crystal, space group, method, result
SrGa4O7 (strontium gallium oxide), "P6_3/m, hexagonal", r2SCAN, conventional cell volume (24 atoms) 297.6 Å³; volume per atom 12.40 Å³
intermetallic Ni2Sn3, "P6_3/mmc, hexagonal", LDA, conventional cell volume 178.7 Å³; number of formula units Z 2
Sr5Bi6NiO12Br6, Amm2, r2SCAN+rVV10, conventional cell volume 1214 Å³; number of atoms in the cell 60; volume per atom 20.24 Å³
IrPd2NiSi4 (iridium palladium nickel silicide), "Pm, monoclinic", PBE, conventional cell volume 114.0 Å³; number of atoms in the cell 8; volume per atom 14.25 Å³
In2SnTe (indium tin telluride), "I-42d, tetragonal", r2SCAN, conventional cell volume (16 atoms) 584.8 Å³
CsK2Na2H5, C2/m, HSE06, conventional cell volume 444.5 Å³; number of formula units Z 2
intermetallic Zr6RhGa2, "P-62m, hexagonal", r2SCAN, conventional cell volume (9 atoms) 183.2 Å³
intermetallic AlRuGa, "Cmcm, orthorhombic", PBEsol, conventional cell volume 164.8 Å³; number of formula units Z 4
Sn2SeS3, "R-3m, rhombohedral", r2SCAN+rVV10, conventional cell volume (hexagonal axes) 871.9 Å³; number of formula units Z 6; volume per atom 24.22 Å³
Pt5TiGe3 (platinum titanium germanide), "Amm2, orthorhombic", r2SCAN, conventional cell volume (18 atoms) 288.0 Å³
C54 titanium digermanide, "Fddd, orthorhombic", LDA, conventional cell volume (Z = 8) 361.8 Å³
ZrSi2N4, "Imma, orthorhombic", PBE, conventional cell volume (Z = 4) 289.0 Å³